DFT results

According to v2-sregTM, Ti2ZrMoC4 [R3m] has an electronic DOS in a window of about ±0.4 eV centered on the Fermi energy of 0.284 states/eV per atom.